Q: What does r2SCAN+rVV10 give for Mg₄KSb₃ (space group P4/mmm, No. 123)?
A: The energy above the convex hull is 8 meV atom⁻¹, the cohesive energy is 2.66 eV atom⁻¹, the volumetric mass density is 3.47 g/cm³ and the energy of formation including the spin-orbit interaction is -0.584 eV atom⁻¹.

Q: What does r2SCAN+rVV10 give for C26H26S2 (space group P-1)?
A: The energy above the convex hull is 93 meV atom⁻¹, the cohesive energy is 5.01 eV atom⁻¹ and the volumetric mass density is 1.37 g/cm³.